First-principles data

Formula & Space group & Case & Functional & CBM effective mass [m_e] \\
\hline
C8H4N8 & P2_1 & - & r2SCAN+rVV10 & 12.00 \\
La3O4Br & P4/mmm & - & TASK & 2.16 \\
Rb2ZnPo2 & Ibam & - & r2SCAN & 0.17 \\
SnGe2SiO8 & Cmmm & +1.6% uniaxial strain along [010] & r2SCAN & 0.28 \\
SrB2Se4 & P2_1/c & - & r2SCAN & 2.50 \\
Sr2SnS4 & P2_1/m & - & r2SCAN+rVV10 & 0.55 \\
K2TiF5 & Pnma & - & r2SCAN+U & 24.00 \\
Al6Se5S & P3m1 & external pressure of 1.5 GPa & r2SCAN+D3(BJ) & 0.44 \\
C12H10MgO5S & C2/c & - & r2SCAN+rVV10 & 3.40 \\
Bi2PoSe2 & R3m & sheet, 2 layers & TASK & 0.12 \\
BaTeO3 & Pnma & - & r2SCAN & 1.70 \\
urea (CH4N2O) & P-421m & - & HSE06+D3 & 0.78 \\